Calculated properties

epsilon-dititanium nitride by r2SCAN -> electrical resistivity along the a axis at 300 K 38 μΩ-cm, resistivity ρ_c at T = 300 K 13 μΩ-cm